Crystal	Space group	Functional	r2SCAN+SOC band gap [eV]
tetragonal Rb<sub>5</sub>O<sub>2</sub>Cl	I4/mcm	r²SCAN+SOC	1.63
monoclinic Yb<sub>2</sub>SiS<sub>4</sub>	P2<sub>1</sub>/m	r²SCAN+SOC	0.00